Computed values

At the PBE+U level, Ca2FeCoO5 (Cc) shows a magnetic moment of 0.00 μB/formula unit.
According to optB86b-vdW, Cu$_{2}$O(SO$_{4}$) (C2/m, no. 12) (remark: in its own antiferromagnetic order) has a magnetic moment of 0.00 μB/formula unit.